DFT results

trigonal Ta2Ni9Zn (P-3m1)
functional: GGA-PBEsol
E_form: -0.32 eV/atom

monoclinic KLaGeSe4 (P21)
functional: r²SCAN+rVV10
E_form: -1.38 eV/atom

MnIr2 (Pnma)
functional: GGA-PBE
E_form: -0.17 eV/atom

orthorhombic ZrTiSi4 (F222)
functional: optB88-vdW
E_form: -0.43 eV/atom

cubic K7NaS4 (P-43m)
functional: r²SCAN+D4
remark: doubtful: it includes the strain energy of another functional's geometry
E_form: -1.26 eV/atom

rhombohedral silver metaantimonate (R-3c)
functional: r²SCAN
E_form: -1.06 eV/atom

orthorhombic CsRbBr4Cl2 (Pmn21), non-spin-polarized
functional: r²SCAN+rVV10
E_form: -1.18 eV/atom

monoclinic CrMoO4 (C2/m)
functional: r²SCAN
E_form: -2.26 eV/atom